Calculated properties

LiFe2B2 (I4/mmm, tetragonal); PBEsol+DMFT; largest lasting moment of a d shell in the paramagnet: 0.842 μB; largest instantaneous moment of a d shell: 1.909 μB; mass enhancement of the quasiparticles: 2.175
ZrTiZn2Cu2In2 (P-4m2, tetragonal); PBEsol+DMFT; largest lasting moment of a d shell in the paramagnet: 0.439 μB; largest instantaneous moment of a d shell: 1.754 μB; mass enhancement of the quasiparticles: 1.243
Fe5Tl (P4/mmm); PBEsol+DMFT; largest lasting moment of a d shell in the paramagnet: 1.994 μB; largest instantaneous moment of a d shell: 2.444 μB
FePt2Ni (P4/mmm), +2.25% shear strain between [110] and [001]; PBEsol+DMFT; largest lasting moment of a d shell in the paramagnet: 2.817 μB; largest instantaneous moment of a d shell: 2.981 μB
Co4PtRh3 (R3m, rhombohedral), external pressure of 10 GPa; PBEsol+DMFT; largest lasting moment of a d shell in the paramagnet: 0.930 μB; largest instantaneous moment of a d shell: 1.674 μB; mass enhancement of the quasiparticles: 2.037
FeCN2 (P63/mmc), (11-20) surface, 7.6 Å film; PBEsol+DMFT (remark: not the ground state); largest lasting moment of a d shell in the paramagnet: 3.706 μB; largest instantaneous moment of a d shell: 3.749 μB
La2Pd4P3 (I-4m2, tetragonal); PBEsol+DMFT; largest lasting moment of a d shell in the paramagnet: 0.023 μB; largest instantaneous moment of a d shell: 0.771 μB; mass enhancement of the quasiparticles: 1.012
MnInSn (Pmmm, orthorhombic); PBEsol+DMFT; largest lasting moment of a d shell in the paramagnet: 2.441 μB; largest instantaneous moment of a d shell: 2.902 μB
Ti2VO4 (Fdd2, orthorhombic), (100) facet, d_slab = 4.7 Å; PBEsol+DMFT; largest lasting moment of a d shell in the paramagnet: 0.595 μB; largest instantaneous moment of a d shell: 1.678 μB; mass enhancement of the quasiparticles: 1.867
MoB3 (R-3m, rhombohedral); PBEsol+DMFT; largest lasting moment of a d shell in the paramagnet: 0.029 μB; largest instantaneous moment of a d shell: 1.714 μB; mass enhancement of the quasiparticles: 1.044
Hf4Co2Cu (R-3m, rhombohedral), uniaxial strain ∥ [0001]: -2.4%; PBEsol+DMFT; largest lasting moment of a d shell in the paramagnet: 0.238 μB; largest instantaneous moment of a d shell: 1.453 μB; mass enhancement of the quasiparticles: 1.168
Cr5Ge3C (P63/mcm, hexagonal), uniaxial strain ∥ [0001]: -2.4%; PBEsol+DMFT; largest lasting moment of a d shell in the paramagnet: 0.585 μB; largest instantaneous moment of a d shell: 2.007 μB; mass enhancement of the quasiparticles: 1.528